[r²SCAN] silver zinc tin sulfide (Ag2ZnSnS4) in P2: volume of the unit cell (16 atoms) = 372.6 Å³